orthorhombic ordered CsBaCl₂.₅Br₀.₅ (Cmmm, No. 65) | PBEsol | unit cell volume 857.7 Å³ | number of atoms in the cell 20
orthorhombic ScPtAuCu (Pmmm, No. 47) | MS1 | cell volume V (Z = 1) 62.59 Å³
monoclinic Sc₂Al₃Si₂ (C2/m, No. 12) | PBE | unit-cell volume 239.7 Å³ | number of atoms in the cell 14
příbramite (CuSbSe₂) | r²SCAN | volume of the unit cell (Z = 4) 384.8 Å³
CdNi2Si (P63/mmc) | SevenNet-l3i5 (machine-learned potential) | volume of the unit cell (Z = 2) 112.0 Å³ | volume per atom 14.00 Å³
rhombohedral Sc₄InAl₂N₇ (R-3m, No. 166) | r²SCAN | unit cell volume (hexagonal axes) 450.8 Å³ | number of formula units Z 3
rhombohedral ordered Sn₀.₂₅Si₀.₂₅Ge₀.₅ (R3m, No. 160) | PBE | volume of the unit cell (hexagonal axes, 12 atoms) 309.7 Å³
tetragonal Al₈Pb (I4/mmm, No. 139) | PBEsol+D3(BJ) | cell volume (18 atoms) 312.1 Å³ | volume per atom 17.34 Å³
hexagonal YNi₃Cu₂ (P6/mmm, No. 191) | r2SCAN+rVV10 | cell volume V (Z = 1) 80.96 Å³
orthorhombic Al₅AsSb₄ (Imm2, No. 44) | PET-OMAD-S+D3(BJ) (machine-learned potential) | cell volume V 537.8 Å³ | number of formula units Z 2
monoclinic Ni₈CuAu (C2/m, No. 12) | PBEsol (remark: doubtful: it relaxed to a cell whose proportions differ from the given one's by over 8%) | unit cell volume (20 atoms) 223.6 Å³ | volume per atom 11.18 Å³
trigonal Nb₂RhCu₃Al₂ (P3m1, No. 156) | PET-OMat-S (machine-learned potential) | volume of the unit cell (Z = 1) 119.1 Å³ | volume per atom 14.89 Å³
rhombohedral Ni₂CoTeO₆ (R3, No. 146) | r2SCAN+U | cell volume (hexagonal axes) 317.1 Å³ | number of formula units Z 3
TaSi3CGe3 (P3m1) | r²SCAN | unit cell volume (Z = 1) 149.3 Å³
trigonal Cd₂ZnSeTe₂ (P3m1, No. 156) | PET-OMat-S (machine-learned potential) | volume of the unit cell 191.4 Å³ | number of formula units Z 1
orthorhombic LaY₂Zn₆Al₆ (Fmmm, No. 69) | PBEsol | cell volume 1099 Å³ | number of formula units Z 4 | volume per atom 18.32 Å³
monoclinic PbHBrF₂ (P2₁/m, No. 11) | r²SCAN | unit-cell volume 167.6 Å³ | number of atoms in the cell 10 | volume per atom 16.76 Å³
cubic TiV₄Cr (F-43m, No. 216) | HSE06 | volume of the unit cell 324.2 Å³ | number of formula units Z 4 | volume per atom 13.51 Å³
Mn3Fe3PtNi (P4mm) | N12 (remark: doubtful) | unit cell volume (Z = 1) 89.04 Å³ | volume per atom 11.13 Å³
tetragonal ScNbH₄ (P4/mmm, No. 123) | r²SCAN | unit cell volume (Z = 1) 49.86 Å³
tetragonal Pt₃Ge (I4/mcm, No. 140) | r²SCAN | unit-cell volume 244.4 Å³ | number of atoms in the cell 16 | volume per atom 15.28 Å³
K2AlTlTe4 (I-42m) | HSE06 | unit-cell volume (16 atoms) 553.1 Å³
hexagonal V₂RhC (P6₃/mmc, No. 194) | r²SCAN | volume of the unit cell 90.88 Å³ | number of formula units Z 2 | volume per atom 11.36 Å³
monoclinic LiTcO₄ (P2/c, No. 13) | r²SCAN | unit cell volume 131.9 Å³ | number of formula units Z 2 | volume per atom 10.99 Å³